DFT results

LDA run on α-GeSe, sheet, 2-layer stack (remark: doubtful) finished: cleavage energy Ecl = 0.42 J/m2
phonons alone in PBEsol, at 300 K run on Pt5InP (P4/mmm) finished: electron mean free path at room temperature = 22.3 nm